{"formula": "SrSc₂Ir₉", "sg": "R3̄m, #166", "xc": "DFT-r2SCAN", "energy above hull [meV/atom]": 97, "cohesive energy [eV/atom]": 6.61, "states at Fermi level [per eV per atom]": 1.05, "unenhanced Sommerfeld coefficient [mJ/(mol K²)]": 29.6, "density [g/cm³]": 15.44, "formation energy with spin-orbit coupling [eV/atom]": -0.471}
{"formula": "Co6BSiGe", "sg": "P-6", "xc": "PBEsol+DMFT", "electronic heat capacity coefficient γ [mJ/(mol K²)]": 60.246}